Computed values

Compound; Space group; Case; Functional; Remark; Result
Ni₆Si₂Y₃; Im-3m; -; r2SCAN; metallic, and in good metals electrons carry most of the heat; "bulk modulus divided by modulus of rigidity 1.76; P-wave velocity VP 5.80 km/s; vt 3.29 km/s; mean acoustic wave velocity 3.66 km/s; Debye temperature 441 K; minimum lattice thermal conductivity 1.1 W m-1 K-1"
CeGe₂Ni₂Th; P-3m1; -; HSE06; -; calculated electronic band gap 0.00 eV
Co2Al3RuCu2; I4mm; -; LDA; -; net magnetization 0.10 μB/atom
CeNa₃Se₆V₂; C2/m; -; HSE06; -; calculated electronic band gap 1.57 eV
K2TeO3; P-3; Ba on K's site, site 1a at 0 0 0, in the growth that favours it most; r²SCAN with HSE06 band edges; further charges may be stable; formation energy (charge +1, Fermi level at VBM) -2.30 eV
La₇Pt₄Ru; Cm; -; r2SCAN; -; "shear modulus 15.9 GPa; modulus of elasticity 43.7 GPa; Poisson coefficient 0.37; density 8.81 g/cc; inverse volume compressibility 57.2 GPa; Ranganathan–Ostoja-Starzewski anisotropy index 1.3"
monoclinic O₂Zr; P2₁/c; Ca–La defect pair (CaZr–LaZr); r2SCAN; the host may rearrange around Ca_Zr–La_Zr(-1); charge-state transition level (−/3−) referenced to the VBM 0.99 eV
AgSbTe₂; R-3m; -; r²SCAN+rVV10; -; "nearest-neighbour Ag–Te distance 2.98 angstrom; nearest-neighbour Sb–Te distance 3.08 angstrom"